First-principles data

At the DFT (r2SCAN) level, PdPt₄Cu in P4/mmm shows a reflectivity at 450 nm of 67 %, a reflectivity at 550 nm of 73 %, a reflectivity at 633 nm of 76 % and a reflectivity at 650 nm of 76 %.